NaAsSe₂ (space group R3̄m, No. 166); DFT-r2SCAN; unit cell volume (hexagonal axes, 12 atoms) 276.6 Å³
Rb₂O (space group Pnma, No. 62); r2SCAN+rVV10; unit cell volume (12 atoms) 275.4 Å³; volume per atom 22.95 Å³
Si₅C₃ (space group P4̄m2, No. 115); DFT-PBEsol; unit cell volume 105.0 Å³; number of atoms in the cell 8
chalcopyrite SnCdAs₂ (space group I4̄2d, No. 122); LAK; unit cell volume 482.4 Å³; number of formula units Z 4
La2FeHfS6 (space group Fm-3m); DFT-PBEsol; unit cell volume 787.8 Å³; number of formula units Z 4
HgSn₂PbTe₄ (space group P2/m, No. 10); DFT-r2SCAN; unit cell volume (8 atoms) 255.4 Å³
NiWTa (space group Ima2, No. 46); MS-PBEl; unit cell volume (Z = 4) 174.7 Å³
ScRbI₃ (space group P6₃/mmc, No. 194); r2SCAN+rVV10; unit cell volume 383.3 Å³; number of formula units Z 2; volume per atom 38.33 Å³